First-principles data

compound & symmetry & theory & result \\
\hline
tetragonal GaAl4N5 & I-4 & SevenNet-l3i5 (machine-learned potential) & conventional cell volume 216.8 Å³; number of atoms in the cell 20 \\
NaScP2S6 & Fdd2 & DFT-r2SCAN & volume of the unit cell 2030 Å³; number of atoms in the cell 80; volume per atom 25.37 Å³ \\
trigonal Ga2AlP2Sb & P3m1 & DFT (LDA) & unit cell volume 134.3 Å³; number of formula units Z 1; volume per atom 22.38 Å³ \\
monoclinic Sc2GeSiO7 & Cm & DFT-r2SCAN & unit cell volume 264.9 Å³; number of atoms in the cell 22 \\
monoclinic La6P2Se3S & C2 & r2SCAN+D4 & unit cell volume 660.7 Å³; number of formula units Z 2 \\
monoclinic CCl3F3Si & C2/m & rVV10 & unit cell volume (32 atoms) 645.2 Å³ \\
RhNi2AgAl4 & P4/mmm & PET-OMat-S (machine-learned potential) & conventional cell volume (8 atoms) 108.2 Å³ \\
ScZr2 & C2/m & DFT-r2SCAN & conventional cell volume (Z = 4) 284.8 Å³; volume per atom 23.73 Å³ \\
tetragonal SrPd4Sn6 & I-42m & DFT-r2SCAN & cell volume V 503.6 Å³; number of atoms in the cell 22; volume per atom 22.89 Å³ \\
cubic NbCo2 & Fd-3m & PET-OMat-S (machine-learned potential) & unit cell volume (24 atoms) 303.5 Å³; volume per atom 12.65 Å³ \\
monoclinic Cu2Mn3O8 & C2/m & r2SCAN+U & unit cell volume 262.1 Å³; number of atoms in the cell 26 \\
ε-ferric oxyhydroxide & - & r2SCAN+rVV10 & cell volume V 65.20 Å³; number of atoms in the cell 8 \\
tetragonal BTO & P4mm & DFT-PBE & unit-cell volume (5 atoms) 67.12 Å³; volume per atom 13.42 Å³ \\
cubic LiSr2Cd & Fm-3m & DFT-r2SCAN & unit-cell volume 555.0 Å³; number of atoms in the cell 16; volume per atom 34.69 Å³ \\
tetragonal V4Ru5Zn & P4/mmm & DFT-r2SCAN & unit-cell volume (Z = 1) 133.8 Å³ \\
orthorhombic Be2HgZnSeTe3 & Pmm2 & DFT-HSE06 & volume of the unit cell (8 atoms) 203.7 Å³ \\
Y2Sc2O & P4/mmm & AM05 & unit cell volume 104.8 Å³; number of formula units Z 1 \\
orthorhombic ReIr5 & Cmmm & HSEsol & unit cell volume 165.8 Å³; number of atoms in the cell 12 \\
monoclinic Lu4S2TeSeH4 & C2/m & DFT-r2SCAN & cell volume V 373.1 Å³; number of atoms in the cell 24; volume per atom 15.54 Å³ \\
trigonal ZrTiGe2N5 & P3m1 & DFT-r2SCAN & unit-cell volume 104.7 Å³; number of formula units Z 1; volume per atom 11.63 Å³ \\
monoclinic ZrTiSi2 & P2_1/m & PET-MAD-S 1.6 (machine-learned potential) & volume of the unit cell 130.6 Å³; number of atoms in the cell 8 \\
rhombohedral Nb3Mo3Si2 & R32 & DFT-r2SCAN & unit-cell volume (hexagonal axes, 24 atoms) 371.8 Å³ \\
trigonal PtCu2Al2 & P3m1 & DFT-PBEsol & cell volume V (5 atoms) 72.58 Å³ \\
trigonal CaTi2N3 & P-3m1 & DFT-r2SCAN & unit cell volume 64.44 Å³; number of atoms in the cell 6; volume per atom 10.74 Å³ \\